Calculated properties

* amorphous Si<sub>0.51</sub>Sr<sub>0.3</sub>Zr<sub>0.19</sub>O<sub>x</sub>N<sub>y</sub> (N/(N+O) = 0.19): r2SCAN+rVV10 (remark: a learned potential made the glass; this method failed its lab check; its conductivities tend to be low) thermal conductivity at 600 K from Allen-Feldman theory 0.762 W/(m·K)
* amorphous Hf58Mg42 oxide: r2SCAN+rVV10 (remark: a learned potential made the glass; this method failed its lab check; its conductivities tend to be low) thermal conductivity at 100 K from Allen-Feldman theory 0.395 W/(m·K), thermal conductivity at 150 K from Allen-Feldman theory 0.566 W/(m·K), thermal conductivity at 200 K from Allen-Feldman theory 0.695 W/(m·K), thermal conductivity at 250 K from Allen-Feldman theory 0.788 W/(m·K), thermal conductivity at 400 K from Allen-Feldman theory 0.933 W/(m·K), thermal conductivity at 500 K from Allen-Feldman theory 0.977 W/(m·K)
* amorphous Hf<sub>0.58</sub>Sr<sub>0.42</sub>O<sub>x</sub>N<sub>y</sub> (N/(N+O) = 0.35): r2SCAN+rVV10 (remark: a learned potential made the glass; this method failed its lab check; its conductivities tend to be low) thermal conductivity at 100 K from Allen-Feldman theory 0.388 W/(m·K), thermal conductivity at 150 K from Allen-Feldman theory 0.496 W/(m·K), thermal conductivity at 200 K from Allen-Feldman theory 0.571 W/(m·K), thermal conductivity at 250 K from Allen-Feldman theory 0.624 W/(m·K), thermal conductivity at 400 K from Allen-Feldman theory 0.706 W/(m·K), thermal conductivity at 500 K from Allen-Feldman theory 0.731 W/(m·K)
* amorphous Ge<sub>39</sub>Se<sub>40</sub>Te<sub>21</sub>: r2SCAN+rVV10 (remark: a learned potential made the glass; this method failed its lab check; its conductivities tend to be low) thermal conductivity at 600 K from Allen-Feldman theory 0.152 W/(m·K)
* amorphous Ga<sub>0.7</sub>Si<sub>0.3</sub>O<sub>1.65</sub>: r2SCAN+rVV10 (remark: a learned potential made the glass; this method failed its lab check; its conductivities tend to be low) thermal conductivity at 100 K from Allen-Feldman theory 0.401 W/(m·K), thermal conductivity at 150 K from Allen-Feldman theory 0.528 W/(m·K), thermal conductivity at 200 K from Allen-Feldman theory 0.610 W/(m·K), thermal conductivity at 250 K from Allen-Feldman theory 0.668 W/(m·K), thermal conductivity at 400 K from Allen-Feldman theory 0.762 W/(m·K), thermal conductivity at 500 K from Allen-Feldman theory 0.793 W/(m·K)
* amorphous C<sub>0.66</sub>H<sub>0.34</sub> (ρ = 1.743 g/cm³): r2SCAN+rVV10 (remark: a learned potential made the glass; this method failed its lab check; its conductivities tend to be low) thermal conductivity at 600 K from Allen-Feldman theory 1.37 W/(m·K)
* amorphous Si<sub>0.61</sub>Ba<sub>0.39</sub>O<sub>1.61</sub>: r2SCAN+rVV10 (remark: a learned potential made the glass; this method failed its lab check; its conductivities tend to be low) thermal conductivity at 600 K from Allen-Feldman theory 0.576 W/(m·K)
* amorphous Ti<sub>0.88</sub>Si<sub>0.12</sub>O<sub>2</sub>: r2SCAN+rVV10 (remark: a learned potential made the glass; this method failed its lab check; its conductivities tend to be low) thermal conductivity at 600 K from Allen-Feldman theory 1.38 W/(m·K)
* amorphous Ge<sub>17</sub>Se<sub>19</sub>Te<sub>64</sub>: r2SCAN+rVV10 (remark: a learned potential made the glass; this method failed its lab check; its conductivities tend to be low) thermal conductivity at 100 K from Allen-Feldman theory 0.117 W/(m·K), thermal conductivity at 150 K from Allen-Feldman theory 0.121 W/(m·K), thermal conductivity at 200 K from Allen-Feldman theory 0.122 W/(m·K), thermal conductivity at 250 K from Allen-Feldman theory 0.123 W/(m·K), thermal conductivity at 400 K from Allen-Feldman theory 0.124 W/(m·K), thermal conductivity at 500 K from Allen-Feldman theory 0.124 W/(m·K)
* amorphous Zn<sub>0.35</sub>In<sub>0.26</sub>Si<sub>0.26</sub>Hf<sub>0.13</sub>O<sub>1.52</sub>: r2SCAN+rVV10 (remark: a learned potential made the glass; this method failed its lab check; its conductivities tend to be low) thermal conductivity at 600 K from Allen-Feldman theory 0.768 W/(m·K)
* amorphous Al<sub>0.58</sub>Si<sub>0.28</sub>Ca<sub>0.14</sub>O<sub>1.57</sub>: r2SCAN+rVV10 (remark: a learned potential made the glass; this method failed its lab check; its conductivities tend to be low) thermal conductivity at 100 K from Allen-Feldman theory 0.476 W/(m·K), thermal conductivity at 150 K from Allen-Feldman theory 0.704 W/(m·K), thermal conductivity at 200 K from Allen-Feldman theory 0.868 W/(m·K), thermal conductivity at 250 K from Allen-Feldman theory 0.986 W/(m·K), thermal conductivity at 400 K from Allen-Feldman theory 1.18 W/(m·K), thermal conductivity at 500 K from Allen-Feldman theory 1.25 W/(m·K)
* amorphous Se<sub>0.5</sub>Te<sub>0.3</sub>Ge<sub>0.2</sub>: r2SCAN+rVV10 (remark: a learned potential made the glass; this method failed its lab check; its conductivities tend to be low) thermal conductivity at 600 K from Allen-Feldman theory 0.126 W/(m·K)